Computed values

MnP4O12 (space group P2_1) by r2SCAN+U -> single-crystal elastic constant C44 22.3 GPa, single-crystal elastic constant C55 27.7 GPa, single-crystal elastic constant C66 35.9 GPa, single-crystal elastic constant C15 15.0 GPa, single-crystal elastic constant C25 -2.8 GPa, single-crystal elastic constant C35 11.3 GPa
Pd3Zn8 (space group C2/m) by DFT-r2SCAN -> single-crystal elastic constant C44 84.4 GPa, single-crystal elastic constant C55 45.6 GPa, single-crystal elastic constant C66 59.2 GPa, single-crystal elastic constant C15 -13.3 GPa, single-crystal elastic constant C25 -23.9 GPa, single-crystal elastic constant C35 27.6 GPa
Sr2RhAuAl4 (space group Amm2) by DFT-r2SCAN -> single-crystal elastic constant C11 114 GPa, single-crystal elastic constant C12 50.3 GPa, single-crystal elastic constant C13 29.8 GPa, single-crystal elastic constant C22 142 GPa, single-crystal elastic constant C23 26.4 GPa, single-crystal elastic constant C33 78.5 GPa
AuAlTe2 (space group Pccm) by r2SCAN+rVV10 -> single-crystal elastic constant C44 6.7 GPa, single-crystal elastic constant C55 17.9 GPa, single-crystal elastic constant C66 16.0 GPa
NaB(OH)4 (space group P212121) by DFT-r2SCAN -> single-crystal elastic constant C44 25.0 GPa, single-crystal elastic constant C55 18.6 GPa, single-crystal elastic constant C66 13.6 GPa
LiPd2Pb (space group Fm-3m) by DFT-r2SCAN -> single-crystal elastic constant C11 102 GPa, single-crystal elastic constant C12 103 GPa, single-crystal elastic constant C44 39.4 GPa
YIrF6 (space group R-3) by DFT-r2SCAN -> single-crystal elastic constant C11 29.0 GPa, single-crystal elastic constant C12 -2.7 GPa, single-crystal elastic constant C13 18.8 GPa, single-crystal elastic constant C33 54.1 GPa, single-crystal elastic constant C44 31.7 GPa, single-crystal elastic constant C14 -14.3 GPa
Ba2Sr3CaTe6 (space group C2/m) by r2SCAN+rVV10 -> single-crystal elastic constant C46 -5.1 GPa
Ca6GaSn2 (space group P-62m) by DFT-r2SCAN -> single-crystal elastic constant C11 69.2 GPa, single-crystal elastic constant C12 19.7 GPa, single-crystal elastic constant C13 20.2 GPa, single-crystal elastic constant C33 58.9 GPa, single-crystal elastic constant C44 29.1 GPa
Cu6WSiS8 (space group P6_3mc) by DFT-r2SCAN -> single-crystal elastic constant C11 104 GPa, single-crystal elastic constant C12 50.1 GPa, single-crystal elastic constant C13 44.8 GPa, single-crystal elastic constant C33 124 GPa, single-crystal elastic constant C44 26.1 GPa
La5PdSe4 (space group I4/mmm) by r2SCAN+rVV10 -> single-crystal elastic constant C11 110 GPa, single-crystal elastic constant C12 73.6 GPa, single-crystal elastic constant C13 35.6 GPa, single-crystal elastic constant C33 149 GPa, single-crystal elastic constant C44 20.9 GPa, single-crystal elastic constant C66 72.0 GPa
Ca2LaMg5 (space group I4/mmm) by DFT-r2SCAN -> single-crystal elastic constant C11 68.2 GPa, single-crystal elastic constant C12 1.0 GPa, single-crystal elastic constant C13 24.2 GPa, single-crystal elastic constant C33 44.3 GPa, single-crystal elastic constant C44 25.1 GPa, single-crystal elastic constant C66 7.2 GPa
Mg3Cu2Zn2P4 (space group P-3m1) by DFT-r2SCAN -> single-crystal elastic constant C11 181 GPa, single-crystal elastic constant C12 87.9 GPa, single-crystal elastic constant C13 38.1 GPa, single-crystal elastic constant C33 125 GPa, single-crystal elastic constant C44 19.8 GPa, single-crystal elastic constant C14 1.0 GPa
C8H12Br4 (space group P2_1/c) by r2SCAN+rVV10 -> single-crystal elastic constant C44 6.0 GPa, single-crystal elastic constant C55 8.8 GPa, single-crystal elastic constant C66 9.2 GPa, single-crystal elastic constant C15 0.2 GPa, single-crystal elastic constant C25 -0.9 GPa, single-crystal elastic constant C35 2.4 GPa
CaAgW2O8 (space group P-1) by DFT-r2SCAN -> single-crystal elastic constant C11 196 GPa, single-crystal elastic constant C12 49.1 GPa, single-crystal elastic constant C13 95.3 GPa, single-crystal elastic constant C22 78.6 GPa, single-crystal elastic constant C23 45.2 GPa, single-crystal elastic constant C33 217 GPa
Gd3CI3 (space group P2_1/m) by r2SCAN+rVV10 -> single-crystal elastic constant C46 1.0 GPa
CsRb2TlBr4 (space group P2/m) by r2SCAN+rVV10 -> single-crystal elastic constant C44 13.4 GPa, single-crystal elastic constant C55 13.7 GPa, single-crystal elastic constant C66 8.1 GPa, single-crystal elastic constant C15 -7.6 GPa, single-crystal elastic constant C25 7.6 GPa, single-crystal elastic constant C35 0.0 GPa
AgIn (space group Pmmn) by DFT-r2SCAN -> single-crystal elastic constant C11 95.4 GPa, single-crystal elastic constant C12 48.6 GPa, single-crystal elastic constant C13 51.3 GPa, single-crystal elastic constant C22 82.9 GPa, single-crystal elastic constant C23 58.5 GPa, single-crystal elastic constant C33 120 GPa
Ag6InF12 (space group R-3) by DFT-r2SCAN -> single-crystal elastic constant C11 78.5 GPa, single-crystal elastic constant C12 52.0 GPa, single-crystal elastic constant C13 64.2 GPa, single-crystal elastic constant C33 103 GPa, single-crystal elastic constant C44 15.4 GPa, single-crystal elastic constant C14 0.0 GPa
Bi2OS2 (space group Cmc2_1) by DFT-r2SCAN -> single-crystal elastic constant C44 22.5 GPa, single-crystal elastic constant C55 27.7 GPa, single-crystal elastic constant C66 33.2 GPa
VGe (space group Cmcm) by DFT-r2SCAN -> single-crystal elastic constant C44 51.7 GPa, single-crystal elastic constant C55 128 GPa, single-crystal elastic constant C66 113 GPa
Ru5PtGa6 (space group Immm) by DFT-r2SCAN -> single-crystal elastic constant C44 107 GPa, single-crystal elastic constant C55 100 GPa, single-crystal elastic constant C66 103 GPa
monoclinic CeTaO4 by r2SCAN+U -> single-crystal elastic constant C44 105 GPa, single-crystal elastic constant C55 56.5 GPa, single-crystal elastic constant C66 28.4 GPa, single-crystal elastic constant C15 5.2 GPa, single-crystal elastic constant C25 15.3 GPa, single-crystal elastic constant C35 -10.3 GPa
NiMn2O8 (space group P-3) by r2SCAN+U+rVV10 -> single-crystal elastic constant C15 0.9 GPa
Si (space group Cm) by DFT-r2SCAN -> single-crystal elastic constant C44 41.0 GPa, single-crystal elastic constant C55 50.3 GPa, single-crystal elastic constant C66 45.8 GPa, single-crystal elastic constant C15 -0.1 GPa, single-crystal elastic constant C25 5.6 GPa, single-crystal elastic constant C35 -7.3 GPa
TlCu3Se2 (space group C2/m) by DFT-r2SCAN -> single-crystal elastic constant C46 4.7 GPa
Cs4Au3 (space group I-43d) by DFT-r2SCAN -> single-crystal elastic constant C11 21.0 GPa, single-crystal elastic constant C12 5.6 GPa, single-crystal elastic constant C44 3.7 GPa
Tm2Co2Al (space group Immm) by DFT-r2SCAN -> single-crystal elastic constant C44 26.7 GPa, single-crystal elastic constant C55 44.8 GPa, single-crystal elastic constant C66 41.6 GPa
monoclinic TaNi3 by DFT-r2SCAN -> single-crystal elastic constant C44 71.6 GPa, single-crystal elastic constant C55 83.9 GPa, single-crystal elastic constant C66 94.7 GPa, single-crystal elastic constant C15 10.8 GPa, single-crystal elastic constant C25 -11.1 GPa, single-crystal elastic constant C35 -1.0 GPa
Na2In2GeS6 (space group Cc) by r2SCAN+rVV10 -> single-crystal elastic constant C44 8.8 GPa, single-crystal elastic constant C55 15.1 GPa, single-crystal elastic constant C66 15.1 GPa, single-crystal elastic constant C15 -2.4 GPa, single-crystal elastic constant C25 -1.3 GPa, single-crystal elastic constant C35 -3.7 GPa
TcBr4 (space group Pbca) by r2SCAN+rVV10 -> single-crystal elastic constant C44 6.0 GPa, single-crystal elastic constant C55 13.9 GPa, single-crystal elastic constant C66 9.2 GPa
Rb2Zn3S4 (space group Ibam) by DFT-r2SCAN -> single-crystal elastic constant C44 17.2 GPa, single-crystal elastic constant C55 12.1 GPa, single-crystal elastic constant C66 27.4 GPa